Computed values

1. VH4O2Cl2 (C2/m): PBEsol+SOC (remark: not the ground state) magnetic moment 3.00 μB/formula unit
2. NaOH·2H2O (Pmm2): r²SCAN magnetic moment 0.00 μB/formula unit
3. ZrMnNi2Sb2 (I-42d): r²SCAN magnetic moment 0.00 μB/formula unit
4. elpasolite Cs2NaSbCl6: r2SCAN+rVV10 magnetic moment 0.00 μB/formula unit
5. VMoB3 (Cmcm): r²SCAN magnetic moment 0.00 μB/formula unit
6. MgIrSn (F-43m): r²SCAN magnetic moment 0.00 μB/formula unit
7. AgCuHgSnSe4 (I-4): HSE06+D3 magnetic moment 0.00 μB/formula unit
8. MgBe8P6 (P2/c): r²SCAN magnetic moment 0.00 μB/formula unit
9. CrIr3 (Pm-3m): mBEEF magnetic moment 1.41 μB/formula unit
10. Y3Co2Si7 (Amm2): r²SCAN magnetic moment 0.00 μB/formula unit
11. BiF4 (I4/mmm): r2SCAN+rVV10 magnetic moment 0.00 μB/formula unit
12. CaMgTi4O8 (Amm2): revPBE (remark: another spin order may be lower) magnetic moment 0.57 μB/formula unit
13. Fe2PdCu (P4mm): r²SCAN magnetic moment 6.21 μB/formula unit
14. 1201-type TlSr2CuO5: r²SCAN magnetic moment 0.12 μB/formula unit
15. GdNiO3 (R-3c): r²SCAN (remark: the magnetic order is undecided) magnetic moment 8.0 μB/formula unit
16. antiperovskite Sr3PbO (Pm-3m): r²SCAN magnetic moment 0.00 μB/formula unit
17. Co2MnAl (P4/mmm): HSE12s (remark: other calculations of this phase find no net moment) magnetic moment 7.90 μB/formula unit
18. MnO2 (manganese(IV) oxide) (I4/m): GGA-PBEsol (remark: not the ground state) magnetic moment 3.0 μB/formula unit
19. BaTa2O6 (barium metatantalate) (Pbam): HSE magnetic moment 0.00 μB/formula unit
20. Rb3Be2F8 (R-3m): r²SCAN magnetic moment 1.00 μB/formula unit
21. Pd5Al6 (Immm): r²SCAN magnetic moment 0.00 μB/formula unit
22. CsHg2Sb3 (Cmcm): r²SCAN magnetic moment 0.00 μB/formula unit
23. Au2TlPb2Sn (P-4m2): GGA-PBEsol magnetic moment 0.00 μB/formula unit
24. Ta2GeSiAs2 (P-4m2): r²SCAN magnetic moment 0.00 μB/formula unit